We ran PBEsol on the (10-10) surface plane of Ag2PbMnCl6 [R-3, rhombohedral] (7.7 Å thick layer) (remark: doubtful: the result may have an error that comes from the set-up or the analysis) and found that its largest local spin magnetic moment μ_spin is 4.322 Bohr magnetons.
We ran r²SCAN+rVV10 on RbCdAs [P63/mmc] and found that its ΔE_hull is 29 meV/atom, its atomization energy per atom is 2.25 eV atom⁻¹ and its density ρ is 4.80 g/cm^3.
We ran HSE06 on the (001) surface plane of LaYGe3 [Cmcm, orthorhombic] (6.0 Å thick layer) and found that its work function φ is 3.6 eV.
We ran r²SCAN on NiCu2P [R3m, rhombohedral] and found that its G is 41.5 GPa, its E is 114 GPa, its Poisson's ratio σ is 0.37, its density ρ is 7.47 g/cm^3, its K is 147 GPa and its Ranganathan–Ostoja-Starzewski anisotropy index is 0.85.
We ran r²SCAN on Zr3InS [Cmcm, orthorhombic] and found that its elastic tensor component C11 is 161 GPa, its elastic tensor component C12 is 114 GPa, its elastic tensor component C13 is 80.4 GPa, its elastic tensor component C22 is 154 GPa, its elastic tensor component C23 is 70.6 GPa and its elastic tensor component C33 is 232 GPa.
We ran r²SCAN on Au4In [P2_1/c, monoclinic] and found that its D(EF) with spin-orbit interaction is 0.29 per eV per atom.
We ran r²SCAN+rVV10 on La5GeS5 [C2/m] and found that its optical absorption per unit volume of a small spherical particle in water between 400 and 700 nm is 9.5 μm²/μm³ and its optical absorption per unit volume of a small spherical particle in water between 700 and 1350 nm is 7.5 μm²/μm³.
When Ti2MnIr2AgGa2 [P-4m2] is calculated with r²SCAN, the DOS at the Fermi level is 0.50 per eV per atom.